{"formula": "TlHfS2Cl", "sg": "No. 11", "case": "+1.5% axial strain in the [010] direction", "xc": "HISS", "theoretical minimum direct band gap [eV]": 2.606}